Within HISS, MoTi2C in C2/m (same cell size and shape as Ti2NbC) is found to have a minimum optical phonon frequency ω_min at the Γ point (imaginary modes negative) of 99.43 cm-1.
Within r2SCAN, In2Mg in Immm is found to have a color coordinate L* of 95, a CIELAB red-green coordinate a* of 0.00, a CIELAB b* of 0.00 and a metric chroma C*ab of 1.
ordered Y4Sn2.5Ge0.5 in I-4 was studied in r2SCAN, where its nearest-neighbour bond length d(Y–Ge) equals 2.96 Å and its nearest-neighbour bond length d(Y–Sn) equals 3.05 Å.
Within r2SCAN, GaPt6Ba2Ge in R-3m is found to have an unscreened free-carrier plasma energy ħω_p of 3.24 eV, an unscreened plasma energy (minimum over polarisation directions) of 1.75 eV, a lowest plasmon energy of 11.24 eV, a solar-weighted absorptance of an optically thick sample of 47 %, a visible light transmittance of a 10 nm film of 28 % and a width of the hyperbolic frequency range of 0.00 eV.
ZnNi8P2 in P-1 was studied in r2SCAN, where its small-sphere absorption in water over the 400–700 nm range equals 19 μm²/μm³ and its small-sphere absorption in water over the 700–1350 nm range equals 5.0 μm²/μm³.
Within r2SCAN+U, Ba2FeGe2O7 in P-421m is found to have a shear modulus of 32.5 GPa, a Young's modulus of 86.0 GPa, a Poisson's ratio of 0.32, a theoretical density of 4.90 g cm⁻³, a bulk modulus of elasticity of 80.0 GPa and a Ranganathan–Ostoja-Starzewski anisotropy index of 0.06.
NbPt in Pnma (on the lattice of NbCo) was studied in HSE06, where its computed bandgap energy equals 0.00 eV. In the lab, unstrained NbPt (phase not stated) shows a band gap of 0 eV (a metal, no gap).
RbAl2Br8 in C2/m was studied in r2SCAN+rVV10, where its unscreened free-carrier plasma energy ħω_p equals 1.91 eV, its unscreened plasma energy (minimum over polarisation directions) equals 0.04 eV, its lowest plasmon energy equals 2.04 eV, its transparency bandwidth above the plasmon resonance equals 4.58 eV, its solar-weighted absorptance of an optically thick sample equals 78 % and its visible light transmittance of a 10 nm film equals 99 %.
Rb3Ca(PO4)2 in C2/m was studied in r2SCAN shifted to the HSE06 gap, where its refractive index in the long-wavelength limit equals 2.51, its clamped-ion dielectric permittivity ε(∞) equals 6.32, its refractive index at 589 nm equals 1.46, its long-wavelength birefringence equals 1.888, its optical anisotropy Δn (589 nm) equals 0.669 and its direct absorption onset at α = 1 μm⁻¹ equals 0.70 eV.
Within HSE06, SiC in P3m1 (-1.5% biaxial strain in the (11-20) plane) is found to have a minimum optical phonon frequency ω_min at the Γ point (imaginary modes negative) of 170.3 cm-1.
Within r2SCAN, Mg4In5Al in P4/m is found to have a mean atoms-in-molecules (AIM) basin volume for Mg of 7.9 Å³, a mean atoms-in-molecules (AIM) basin volume for In of 32.6 Å³ and a mean atoms-in-molecules (AIM) basin volume for Al of 30.6 Å³.
Within r2SCAN+U, FeLaO3 in P4mm is found to have a La-site Vzz of 1.51 ×10²¹ V/m², an EFG asymmetry parameter η at the La site of 0.00, a La quadrupolar coupling constant CQ (absolute value) of 7.53 MHz, a highest nuclear quadrupole resonance frequency of lanthanum of 1.61 MHz, a Fe-site Vzz of 0.26 ×10²¹ V/m² and an EFG asymmetry parameter η at the Fe site of 0.00.
delafossite CuInO2 in R-3m was studied in r2SCAN, where its mean onsite force constant of the copper atoms equals 174 N/m, its mean onsite force constant of the indium atoms equals 262 N/m and its mean onsite force constant of the oxygen atoms equals 215 N/m.
A Sb-on-Ga antisite in Ga2InSb3 in Cc (at (0.0, 0.42, -0.0) on Wyckoff site 4a, growth optimized to form this defect) was studied in r2SCAN+rVV10 with HSE06 band edges, where its formation energy (charge +2, Fermi level at VBM) equals 0.89 eV, its formation energy (charge +1, Fermi level at VBM) equals 1.23 eV, its formation energy (charge 0, Fermi level at VBM) equals 1.82 eV and its formation energy (charge -1, Fermi level at VBM) equals 3.09 eV.
Within PBEsol, NiIr2Ti3Si3 in P-62m (remark: without LO-TO splitting) is found to have an ω_max(Γ) of 387 cm-1.
Within r2SCAN, Cu2SrAs2 in I4/mmm is found to have a small-sphere absorption in water over the 400–700 nm range of 17 μm²/μm³ and a small-sphere absorption in water over the 700–1350 nm range of 8.2 μm²/μm³.